DFT results

V3Pb5O12Cl (space group P63/m, #176) by r²SCAN => mean Bader charge (Pb) 1.50 e, mean Bader charge (V) 2.22 e, mean Bader charge (O) -1.12 e, mean Bader charge (Cl) -0.74 e
Al3Ga3Ti2 (space group Pmmm, #47) by r²SCAN => mean Bader charge (Ti) 1.01 e, mean Bader charge (Ga) -1.00 e, mean Bader charge (Al) 0.33 e
Pt2K3RbAs2 (space group Pm, #6) by r²SCAN+rVV10 => mean Bader charge (Rb) 0.71 e, mean Bader charge (K) 0.75 e, mean Bader charge (Pt) -0.67 e, mean Bader charge (As) -0.81 e
Hf4Co2IrCu (space group R-3m) by r²SCAN => mean Bader charge (Hf) 1.48 e, mean Bader charge (Co) -1.13 e, mean Bader charge (Ir) -2.43 e, mean Bader charge (Cu) -1.21 e
SnMg15 (space group P-6m2, #187) by r²SCAN => mean Bader charge (Sn) -2.99 e
LiHoSe2 (space group R-3m) by r²SCAN => mean Bader charge (Li) 0.91 e, mean Bader charge (Ho) 1.89 e, mean Bader charge (Se) -1.40 e
InGeS3 (space group P-31m, #162) by r²SCAN+rVV10 => mean Bader charge (In) 1.38 e, mean Bader charge (Ge) 1.05 e, mean Bader charge (S) -0.81 e
CuRhZr (space group Cmcm, #63) by r²SCAN => mean Bader charge (Zr) 1.64 e, mean Bader charge (Rh) -1.40 e, mean Bader charge (Cu) -0.24 e